Computed values

Within r²SCAN, NbNi₃Se₄ [P-43m] is found to have a calculated band gap in the semiconducting spin channel of 1.57 eV.
CsK₂PtO₂ [Pnnm] was studied in HSE, where its maximum magnitude of the atomic-sphere moment μ(Pt) equals 0.43 μ_B and its maximum magnitude of the atomic-sphere moment μ(O) equals 0.20 μ_B.